First-principles data

Crystal & Symmetry & System & Method & Result \\
\hline
K5CuPoO2 & P4/mmm & at 300 K & r²SCAN+rVV10 & ω at 50% κ$_{ph}$ accumulation (100 nm grains) 64 cm⁻¹; ω at 90% κ$_{ph}$ accumulation (100 nm grains) 126 cm⁻¹ \\
La2Zn2AsSbO2 & P4mm & In substituting for Zn, 1 in 8 & r2SCAN meta-GGA & length of lattice vector a 4.212 Å; unit-cell edge length c 9.280 Å; average distance from the impurity site to the 8 nearest atoms 2.913 Å; relative change in volume per atom 1.682 % \\
Bi$_{8}$Al$_{2}$CrSi$_{9}$O$_{36}$ & Pm, monoclinic & - & r2SCAN meta-GGA & formation energy from the elements -2.36 eV/atom \\
BiCdS$_{2}$Cl & Pnma, orthorhombic & - & r2SCAN meta-GGA & bismuth electric field gradient (V$_{zz}$) -32.0 ×10²¹ V/m²; η$_{Q}$(Bi) 0.10; magnitude of the Bi quadrupole coupling constant 326 MHz; highest NQR transition frequency for Bi 54.3 MHz; cadmium electric field gradient (V$_{zz}$) -7.74 ×10²¹ V/m²; η$_{Q}$(Cd) 0.28 \\